Computed values

Ni2BaH6 (No. 191) by DFT (r2SCAN) → root-mean-square Fermi velocity 3.11 10⁵ m/s, ratio of the middle to the lowest plasma frequency 1.3
Cu4Ru4Ti5 (No. 139) by DFT (r2SCAN) → root-mean-square Fermi velocity 3.83 10⁵ m/s, ratio of the middle to the lowest plasma frequency 3.6
BiNi3S2 (I4/mmm) by DFT (r2SCAN) → root-mean-square Fermi velocity 4.33 10⁵ m/s, ratio of the middle to the lowest plasma frequency 1.5
La2CI (No. 194) by DFT (r2SCAN) → root-mean-square Fermi velocity 3.88 10⁵ m/s, ratio of the middle to the lowest plasma frequency 6.2
TaNbB4 (Pmmm) by DFT (r2SCAN) → root-mean-square Fermi velocity 8.79 10⁵ m/s
Lu2Ni2Bi (Cmmm) by DFT (r2SCAN) → root-mean-square Fermi velocity 5.87 10⁵ m/s
AlB2-type scandium diboride by DFT (r2SCAN) → root-mean-square Fermi velocity 6.49 10⁵ m/s, ratio of the middle to the lowest plasma frequency 1.1
Pb3Li13 (No. 166) by DFT (r2SCAN) → root-mean-square Fermi velocity 5.17 10⁵ m/s, ratio of the middle to the lowest plasma frequency 1.3
Al2IrLi (No. 225) by DFT (r2SCAN) → root-mean-square Fermi velocity 8.65 10⁵ m/s
Ga3Y5 (No. 193) by DFT (r2SCAN) → root-mean-square Fermi velocity 1.77 10⁵ m/s
LiAuAl2 (Fm-3m) by DFT (r2SCAN) → root-mean-square Fermi velocity 8.65 10⁵ m/s
BaHf4Se8 (R-3m) by DFT (r2SCAN) → root-mean-square Fermi velocity 5.22 10⁵ m/s, ratio of the middle to the lowest plasma frequency 4.9
4Hb-TaS2 (P63/mmc) by DFT (r2SCAN) → root-mean-square Fermi velocity 4.24 10⁵ m/s, mean plasma frequency within the layers in r2SCAN 4.25 eV
NiTa4Ge (No. 124) by DFT (r2SCAN) → root-mean-square Fermi velocity 2.48 10⁵ m/s
Al2Pd5Y (No. 139) by DFT (r2SCAN) → root-mean-square Fermi velocity 6.62 10⁵ m/s
RuFe3N (No. 221) by DFT (r2SCAN) → root-mean-square Fermi velocity 2.72 10⁵ m/s, excess of the majority spin's squared plasma frequency over the minority's 4.8 eV²
MnZrGe (No. 62) by DFT (r2SCAN) → root-mean-square Fermi velocity 2.31 10⁵ m/s, excess of the majority spin's squared plasma frequency over the minority's 0.0 eV²